Calculated properties

We ran HSE06 + spin-orbit coupling on free carriers (electrons) in SnZnCu2Se3S in No. 8 and found that its Seebeck coefficient at 900 K (doping 1e+18 per cm³) is -352 μV/K, its Seebeck coefficient at 900 K (doping 1e+19 per cm³) is -220 μV/K and its Seebeck coefficient at 900 K (doping 1e+20 per cm³) is -128 μV/K.

When Ga on Mg's site next to Ga on Mg's site in MgO in Fm-3m is calculated with r2SCAN, the binding energy (positive if they attract) (Ga_Mg(+1) + Ga_Mg(+1) → Ga_Mg–Ga_Mg(+2)) is -0.43 eV, the binding energy (positive if they attract) (Ga_Mg(-1) + Ga_Mg(+1) → Ga_Mg–Ga_Mg(0)) is 0.43 eV and the binding energy (positive if they attract) (Ga_Mg(-1) + Ga_Mg(-1) → Ga_Mg–Ga_Mg(-2)) is -0.12 eV.

We ran r2SCAN on Cu2SrGeP in No. 107 and found that its volume is 17.4 Å³ per atom.

When Co3FeN in No. 221 is calculated with r2SCAN, the magnetisation is 1.81 T and the spin polarisation at Fermi level is -80 %.

We ran r2SCAN on ZrCu2Sr2Se5 in No. 12 (300 K) and found that its median speed (heat carriers along the best direction) is 1.5 km/s and its median lifetime (heat carriers along the best direction) is 2.9 ps.

We ran r2SCAN on a neutral strontium vacancy (V(Sr)) in RhSr2O4 in No. 142 (in the strontium-rich limit) and found that its unrelaxed formation energy is 8.36 eV and its change of net moment is 2 μB.

When Ir4YB4 in No. 86 is calculated with r2SCAN, the net moment is 0.00 μB per atom.

We ran r2SCAN on PtRhSrGe2 in No. 119 and found that its field gradient Vzz (Sr) is -2.99 ×10²¹ V/m², its field gradient's asymmetry (Sr) is 0.00, its quadrupole coupling size (Sr) is 22.1 MHz, its highest NQR line (Sr) is 3.68 MHz, its field gradient Vzz (Rh) is -2.51 ×10²¹ V/m² and its field gradient's asymmetry (Rh) is 0.00.